tetragonal PaCaLi2Se4 (I-4m2); r2SCAN; nearest neighbours (Pa–Se): 2.81 Å; nearest neighbours (Ca–Se): 2.89 Å; nearest neighbours (Li–Se): 2.89 Å
tetragonal InZn4Sr2Si3 (P-4m2); r2SCAN; nearest neighbours (Zn–Si): 2.43 Å; nearest neighbours (Zn–In): 2.68 Å; nearest neighbours (Sr–Si): 3.27 Å
orthorhombic RbNpO5C (Pmn2_1); r²SCAN+U; nearest neighbours (C–O): 1.28 Å; nearest neighbours (Np–O): 1.83 Å; nearest neighbours (Rb–O): 2.82 Å
C4H22Cl3NdO10 (P-1); r²SCAN+rVV10; nearest neighbours (H–O): 0.97 Å; nearest neighbours (H–C): 1.09 Å; nearest neighbours (H–Cl): 2.02 Å; nearest neighbours (Nd–O): 2.43 Å